DFT results

Q: What does r2SCAN + spin-orbit coupling give for Ag<sub>3</sub>SnP<sub>7</sub> (silver tin phosphide) [P2<sub>1</sub>/m, No. 11] (remark: The undoped crystal's own electrons and holes change the coefficient by 10 μV/K or more up to 10¹⁸ per cm³ at 600 K and up to 10¹⁹ at 900 K, and the second set's often at heavier doping and lower temperature too. Those values hang on the gap, and on giving electrons and holes the same relaxation time. r2SCAN usually makes a gap too narrow. HSE06 gives these bands a gap of 1.09 eV)?
A: The undoped conductivity over relaxation time (best conducting, 600 K) is 0.011 ×10¹⁸ per Ω m s, the undoped conductivity over relaxation time (best conducting, 900 K) is 0.19 ×10¹⁸ per Ω m s, the undoped conductivity over relaxation time (second, 600 K) is 0.0093 ×10¹⁸ per Ω m s, the undoped conductivity over relaxation time (second, 900 K) is 0.16 ×10¹⁸ per Ω m s, the undoped conductivity over relaxation time (third, 600 K) is 0.0043 ×10¹⁸ per Ω m s and the undoped conductivity over relaxation time (third, 900 K) is 0.088 ×10¹⁸ per Ω m s.

Task: estimate the HSE06 + spin-orbit coupling result for SrCaZnSb<sub>2</sub> (strontium calcium zinc antimonide) [Cmc2<sub>1</sub>, No. 36].
Answer: undoped conductivity over relaxation time (a, 300 K) 0.00049 ×10¹⁸ per Ω m s, undoped conductivity over relaxation time (a, 600 K) 0.080 ×10¹⁸ per Ω m s, undoped conductivity over relaxation time (a, 900 K) 0.59 ×10¹⁸ per Ω m s, undoped conductivity over relaxation time (b, 300 K) 0.00016 ×10¹⁸ per Ω m s, undoped conductivity over relaxation time (b, 600 K) 0.025 ×10¹⁸ per Ω m s and undoped conductivity over relaxation time (b, 900 K) 0.18 ×10¹⁸ per Ω m s

Task: estimate the r2SCAN + spin-orbit coupling result for BaO2Pt [Cmcm] (remark: The undoped crystal's own electrons and holes change the coefficient by 10 μV/K or more up to 10¹⁸ per cm³ at 900 K, and the second set's often at heavier doping and lower temperature too. Those values hang on the gap, and on giving electrons and holes the same relaxation time. r2SCAN usually makes a gap too narrow. HSE06 gives these bands a gap of 1.85 eV).
Answer: undoped conductivity over relaxation time (a, 600 K) 0.00028 ×10¹⁸ per Ω m s, undoped conductivity over relaxation time (a, 900 K) 0.013 ×10¹⁸ per Ω m s, undoped conductivity over relaxation time (b, 600 K) 0.00013 ×10¹⁸ per Ω m s, undoped conductivity over relaxation time (b, 900 K) 0.0068 ×10¹⁸ per Ω m s, undoped conductivity over relaxation time (c, 600 K) 0.0011 ×10¹⁸ per Ω m s and undoped conductivity over relaxation time (c, 900 K) 0.051 ×10¹⁸ per Ω m s

Q: What does r2SCAN + spin-orbit coupling give for SnGe<sub>4</sub>Te<sub>4</sub>Se [R3m, No. 160] (remark: The undoped crystal's own electrons and holes change the coefficient by 10 μV/K or more up to 10¹⁸ per cm³ at 600 K and up to 10¹⁹ at 900 K, and the second set's often at heavier doping and lower temperature too. Those values hang on the gap, and on giving electrons and holes the same relaxation time. r2SCAN usually makes a gap too narrow. HSE06 gives these bands a gap of 0.61 eV)?
A: The undoped conductivity over relaxation time (300 K) is 0.00043 ×10¹⁸ per Ω m s, the undoped conductivity over relaxation time (600 K) is 0.13 ×10¹⁸ per Ω m s and the undoped conductivity over relaxation time (900 K) is 1.1 ×10¹⁸ per Ω m s.

Q: What does r2SCAN + spin-orbit coupling give for spinel SnInCuS<sub>4</sub> [Imma, No. 74] (remark: The undoped crystal's own electrons and holes change the coefficient by 10 μV/K or more up to 10¹⁸ per cm³ at 600 K and up to 10¹⁹ at 900 K, and the second set's often at heavier doping and lower temperature too. Those values, of which some even have their sign reversed, hang on the gap, and on giving electrons and holes the same relaxation time. r2SCAN usually makes a gap too narrow. HSE06 gives these bands a gap of 1.32 eV)?
A: The undoped conductivity over relaxation time (600 K) is 0.015 ×10¹⁸ per Ω m s and the undoped conductivity over relaxation time (900 K) is 0.26 ×10¹⁸ per Ω m s.

Q: What does HSE06 + spin-orbit coupling give for InO (indium oxide) [I4/mmm, No. 139]?
A: The undoped conductivity over relaxation time (900 K) is 0.00028 ×10¹⁸ per Ω m s.

Task: estimate the r2SCAN + spin-orbit coupling result for InAlSe2 [C2/c] (remark: The undoped crystal's own electrons and holes change the coefficient by 10 μV/K or more up to 10¹⁸ per cm³ at 600 K and up to 10¹⁹ at 900 K, and the second set's often at heavier doping and lower temperature too. Those values, of which some even have their sign reversed, hang on the gap, and on giving electrons and holes the same relaxation time. r2SCAN usually makes a gap too narrow. HSE06 gives these bands a gap of 0.56 eV).
Answer: undoped conductivity over relaxation time (best conducting, 300 K) 0.0017 ×10¹⁸ per Ω m s, undoped conductivity over relaxation time (best conducting, 600 K) 0.17 ×10¹⁸ per Ω m s, undoped conductivity over relaxation time (best conducting, 900 K) 1.0 ×10¹⁸ per Ω m s, undoped conductivity over relaxation time (second, 300 K) 0.00092 ×10¹⁸ per Ω m s, undoped conductivity over relaxation time (second, 600 K) 0.088 ×10¹⁸ per Ω m s and undoped conductivity over relaxation time (second, 900 K) 0.51 ×10¹⁸ per Ω m s

Q: What does r2SCAN + spin-orbit coupling give for NdCuW<sub>2</sub>O<sub>8</sub> (neodymium copper tungsten oxide) [P-1, No. 2] (remark: The undoped crystal's own electrons and holes change the coefficient by 10 μV/K or more up to 10¹⁸ per cm³ at 900 K, and the second set's often at heavier doping and lower temperature too. Those values hang on the gap, and on giving electrons and holes the same relaxation time. r2SCAN usually makes a gap too narrow. In the DFT code and without spin-orbit coupling, HSE06 gives these bands a gap of 2.52 eV)?
A: The undoped conductivity over relaxation time (900 K) is 0.0016 ×10¹⁸ per Ω m s.